Simulation summary

Within PBEsol, NbO₈Ti₂V (#8) (-2% biaxial strain in the (001) plane) is found to have a longest Ti bond length in the first coordination shell of 2.180 Å and an out-of-plane strain ε⊥ for the (001) orientation of 1.757 %.